Computed values

r²SCAN predicts that AuNi₄Sc₅ [P4/mmm] has a number of electrons in occupied 3d states per Sc atom of 1.9, a Sc 3d-band center vs. EF (occupied states) of -2.19 eV, a number of electrons in occupied 3d states per Ni atom of 8.9, a Ni 3d-band center vs. EF (occupied states) of -2.12 eV, a number of electrons in occupied 5d states per Au atom of 9.6 and an Au 5d-band center vs. EF (occupied states) of -5.32 eV. r2SCAN+U predicts that Mn3(AsO4)2 [P21/c] has a number of electrons in occupied 3d states per Mn atom of 5.2, a DOS-weighted average of E − E_VBM over occupied Mn 3d states of -2.46 eV, a number of electrons in occupied 4s states per As atom of 0.5, a DOS-weighted average of E − E_VBM over occupied As 4s states of -9.75 eV, a number of electrons in occupied 4p states per As atom of 1.2 and a DOS-weighted average of E − E_VBM over occupied As 4p states of -6.11 eV. r²SCAN predicts that Li₂Se₃Si [Cmc2₁] has a number of electrons in occupied 3p states per Si atom of 2.2, a number of electrons in occupied 4p states per Se atom of 4.8 and a DOS-weighted average of E − E_VBM over occupied Se 4p states of -1.81 eV. r2SCAN+rVV10 gives C4H12Cl4S2Zr [Cc] a number of electrons in occupied 4d states per Zr atom of 2.4, a number of electrons in occupied 2p states per C atom of 3.4, a number of electrons in occupied 1s states per H atom of 0.6, a DOS-weighted average of E − E_VBM over occupied H 1s states of -4.58 eV, a number of electrons in occupied 3p states per S atom of 4.1 and a number of electrons in occupied 3p states per Cl atom of 5.4. r2SCAN+rVV10 predicts that C15H14N2O3 [C2/c] has a number of electrons in occupied 2p states per N atom of 3.2 and a DOS-weighted average of E − E_VBM over occupied N 2p states of -5.91 eV. r²SCAN gives HfMg [P4/nmm] a number of electrons in occupied 5d states per Hf atom of 3.2 and a Hf 5d-band center vs. EF (occupied states) of -1.71 eV. r2SCAN+rVV10 predicts that C₁₁H₁₂O₅S [P1̄] has a number of electrons in occupied 3p states per S atom of 1.7 and a DOS-weighted average of E − E_VBM over occupied S 3p states of -6.26 eV. r²SCAN predicts that CuInSe₃Ti [P2₁/m] has a number of electrons in occupied 3d states per Cu atom of 9.7, a Cu 3d-band center vs. EF (occupied states) of -3.00 eV, a number of electrons in occupied 5s states per In atom of 1.8, an In 5s-band center vs. EF (occupied states) of -3.78 eV, a number of electrons in occupied 5p states per In atom of 1.0 and a number of electrons in occupied 3d states per Ti atom of 2.7. r2SCAN+rVV10 predicts that Cl₂H₂Sr [C2/m] has a number of electrons in occupied 1s states per H atom of 1.0, a DOS-weighted average of E − E_VBM over occupied H 1s states of -3.04 eV, a number of electrons in occupied 3p states per Cl atom of 5.8 and a DOS-weighted average of E − E_VBM over occupied Cl 3p states of -0.80 eV. r2SCAN+rVV10 predicts that BaNb₂O₇Tl₂ [C2/m] has a number of electrons in occupied 4d states per Nb atom of 2.6, a DOS-weighted average of E − E_VBM over occupied Nb 4d states of -4.06 eV, a number of electrons in occupied 2p states per O atom of 4.9 and a DOS-weighted average of E − E_VBM over occupied O 2p states of -2.59 eV. r2SCAN+U+rVV10 predicts that C₂H₇CoO₈P [P2₁/c] has a number of electrons in occupied 3d states per Co atom of 7.2, a DOS-weighted average of E − E_VBM over occupied Co 3d states of -2.09 eV, a number of electrons in occupied 1s states per H atom of 0.4, a DOS-weighted average of E − E_VBM over occupied H 1s states of -7.35 eV, a number of electrons in occupied 2p states per C atom of 2.2 and a DOS-weighted average of E − E_VBM over occupied C 2p states of -5.94 eV. r2SCAN+rVV10 gives PdPtTe₃ [R3̄] a number of electrons in occupied 5p states per Te atom of 4.1 and a Te 5p-band center vs. EF (occupied states) of -3.67 eV. r2SCAN+rVV10 predicts that Br₆Cd₂CsLi [C2/c] has a number of electrons in occupied 5p states per Cs atom of 6.0, a DOS-weighted average of E − E_VBM over occupied Cs 5p states of -6.34 eV, a number of electrons in occupied 4d states per Cd atom of 10, a DOS-weighted average of E − E_VBM over occupied Cd 4d states of -7.05 eV, a number of electrons in occupied 4p states per Br atom of 5.7 and a DOS-weighted average of E − E_VBM over occupied Br 4p states of -1.23 eV. r2SCAN+U+rVV10 gives Cl₆MnNaRb₃ [R3̄m] a number of electrons in occupied 4p states per Rb atom of 6.0, a DOS-weighted average of E − E_VBM over occupied Rb 4p states of -9.70 eV, a number of electrons in occupied 3d states per Mn atom of 5.2, a DOS-weighted average of E − E_VBM over occupied Mn 3d states of -2.72 eV, a number of electrons in occupied 3p states per Cl atom of 5.7 and a DOS-weighted average of E − E_VBM over occupied Cl 3p states of -1.94 eV. r2SCAN+U gives F₆K₂MoTl [P2₁/c] a number of electrons in occupied 4d states per Mo atom of 3.9, a DOS-weighted average of E − E_VBM over occupied Mo 4d states of -2.44 eV, a number of electrons in occupied 2p states per F atom of 5.7 and a DOS-weighted average of E − E_VBM over occupied F 2p states of -4.18 eV. r²SCAN gives C₂CaFeMn [I4̄m2] a number of electrons in occupied 3d states per Mn atom of 5.8, a Mn 3d-band center vs. EF (occupied states) of -3.16 eV, a number of electrons in occupied 3d states per Fe atom of 6.8, a Fe 3d-band center vs. EF (occupied states) of -2.69 eV, a number of electrons in occupied 2p states per C atom of 3.5 and a C 2p-band center vs. EF (occupied states) of -4.41 eV.